Simulation summary

formula	functional	remark	result
glassy La₁₉.₈Zr₁₉.₈O₄₂.₂N₁₈.₁	r²SCAN+rVV10	a learned potential made the glass	harmonic heat capacity (100 K) 0.169 J/(g K); harmonic heat capacity (150 K) 0.246 J/(g K); harmonic heat capacity (200 K) 0.302 J/(g K); harmonic heat capacity (250 K) 0.340 J/(g K); harmonic heat capacity (300 K) 0.367 J/(g K); harmonic heat capacity (400 K) 0.399 J/(g K)
amorphous C64H26B10 at 2.076 g/cm³	r²SCAN+rVV10	a learned potential made the glass	harmonic heat capacity (100 K) 0.170 J/(g K); harmonic heat capacity (150 K) 0.339 J/(g K); harmonic heat capacity (200 K) 0.526 J/(g K); harmonic heat capacity (250 K) 0.720 J/(g K); harmonic heat capacity (300 K) 0.911 J/(g K); harmonic heat capacity (400 K) 1.26 J/(g K)
glassy Hf₁₃.₆Nb₁₁.₃La₅.₈Si₁.₆O₆₇.₆	r²SCAN+rVV10	a learned potential made the glass	harmonic heat capacity (100 K) 0.151 J/(g K); harmonic heat capacity (150 K) 0.222 J/(g K); harmonic heat capacity (200 K) 0.276 J/(g K); harmonic heat capacity (250 K) 0.317 J/(g K); harmonic heat capacity (300 K) 0.347 J/(g K); harmonic heat capacity (400 K) 0.386 J/(g K)
amorphous La54Y24Al22 oxynitride with 39% N	r²SCAN+rVV10	a learned potential made the glass	harmonic heat capacity (500 K) 0.424 J/(g K); harmonic heat capacity (600 K) 0.435 J/(g K)
glassy Zr₂₄.₈Y₇.₄Hf₃.₂O₅₉.₄N₅.₂	r²SCAN+rVV10	a learned potential made the glass	harmonic heat capacity (500 K) 0.497 J/(g K); harmonic heat capacity (600 K) 0.512 J/(g K)
glassy Hf₃₁Zr₃.₁O₆₁.₃N₄.₆	r²SCAN+rVV10	a learned potential made the glass	harmonic heat capacity (100 K) 0.116 J/(g K); harmonic heat capacity (150 K) 0.173 J/(g K); harmonic heat capacity (200 K) 0.217 J/(g K); harmonic heat capacity (250 K) 0.250 J/(g K); harmonic heat capacity (300 K) 0.275 J/(g K); harmonic heat capacity (400 K) 0.306 J/(g K)
glassy SiC₀.₀₉₉ (mass density 2.411 g cm⁻³)	r²SCAN+rVV10	a learned potential made the glass	harmonic heat capacity (100 K) 0.283 J/(g K); harmonic heat capacity (150 K) 0.451 J/(g K); harmonic heat capacity (200 K) 0.578 J/(g K); harmonic heat capacity (250 K) 0.667 J/(g K); harmonic heat capacity (300 K) 0.729 J/(g K); harmonic heat capacity (400 K) 0.806 J/(g K)